Calculated properties

When Ca2Co3Rh2B4 (Fmmm, no. 69) is calculated with r²SCAN, the mean atomic volume is 12 Å³/atom.

When SrHgF6 (R-3m, no. 166) is calculated with r²SCAN shifted to the HSE06 gap, the RI (long-wavelength limit) is 2.36, the ε_inf is 5.57, the refractive index n (λ = 589 nm) is 3.49, the Δn (long-wavelength limit) is 0.617, the 589 nm birefringence is 1.294 and the absorption threshold for vertical transitions at α = 1 μm⁻¹ is 2.35 eV.

When La3Mg3Pt2Cu (P-62m, no. 189) is calculated with r²SCAN, the E_f is -0.7 eV atom⁻¹.

When Sr3NiRh2O9 (P-3m1, no. 164) is calculated with r²SCAN+U, the strontium 4d density of states at the Fermi energy per eV per strontium atom is 0.045, the nickel 3d density of states at the Fermi energy per eV per nickel atom is 0.094, the rhodium 4d density of states at the Fermi energy per eV per rhodium atom is 0.97 and the oxygen 2p density of states at the Fermi energy per eV per oxygen atom is 0.23.

We ran r²SCAN on Hf3CoIn (P21/m) and found that its mean Bader charge on hafnium atoms is 0.91 e, its mean Bader charge on cobalt atoms is -1.81 e and its mean Bader charge on indium atoms is -0.91 e.

We ran r²SCAN on MoNi2Pt6 (C2/m, no. 12) and found that its worst-axis resistivity scaling figure of merit ρ0 × λ is 15.2 ×10⁻¹⁶ Ω m².

We ran r²SCAN+rVV10 on Sr3Ca2LaTe6 (C2/m) and found that its band center ε_5p − EF of occupied Te states is -3.69 eV.

We ran r²SCAN and r²SCAN+rVV10 on Mg5Te4S (P3m1, no. 156) (remark: signs depend on the cell's orientation) and found that its electronic contribution to the Pockels coefficient r33 is 0.98 pm/V, its electronic contribution to the Pockels coefficient r13 is -0.66 pm/V, its electronic contribution to the Pockels coefficient r51 is -0.65 pm/V and its electronic contribution to the Pockels coefficient r22 is 0.05 pm/V.

When Sr at the Sc position (Sr_Sc) (next to 2 As, 3 P and 1 Sb) in Sc6P3As2Sb (P-1, no. 2) (substitution level 1/18) is calculated with r²SCAN, the energy of substitution is 1.6 eV.

When Tl2WOCl5 (I4mm) is calculated with r²SCAN+U+rVV10, the hull distance is 14 meV per atom and the theoretical density is 5.80 g/cm3.

When InBNP (P3m1, no. 156) (under 7.5 GPa pressure) is calculated with HSE, the calculated smallest direct gap is 0.844 eV.

When CsCu2ICl2 (P21/m, no. 11) is calculated with r²SCAN+rVV10, the mean Bader charge on cesium atoms is 0.86 e, the mean Bader charge on copper atoms is 0.47 e, the mean Bader charge on iodine atoms is -0.37 e and the mean Bader charge on chlorine atoms is -0.71 e.

When a neutral Ag-on-In antisite in AgInGa2 (P4/mmm) (32-atom cell, from the pure elements) is calculated with r²SCAN+D3(BJ), the formation energy is 0.1 eV.

When Sr2SeO5 (I4mm, no. 107) is calculated with r²SCAN, the largest linear electro-optic coefficient is 2.10 pm/V, the (n³r)_max is 11.0 pm/V and the highest n³r normalized by the relative permittivity in the field direction is 1.07 pm/V.

When La5YP6 (C2/m) is calculated with r²SCAN+rVV10, the bulk elastic modulus is 80 GPa.

When calcium oxide (100) on lanthanum oxytelluride (101) is calculated with r²SCAN+rVV10, the work of separation (WoS) is 0.763 J m⁻², the smallest cross-interface atomic separation is 2.43 angstrom and the interface dipole potential is 0.110 eV.